First-principles data

* Sn(AsO4)F (Pnma): DFT (r2SCAN) electron Frohlich coupling 1.87, electron polaron binding 113 meV, electron polaron mass 0.54 m_e, hole Frohlich coupling 5.26, hole polaron binding 334 meV, mean longitudinal polar phonon 59 meV
* orthorhombic In2NpBr3F3 (Imm2): DFT (r2SCAN) nearest neighbours (Np–F) 2.35 Å, nearest neighbours (In–F) 2.87 Å, nearest neighbours (In–Br) 3.03 Å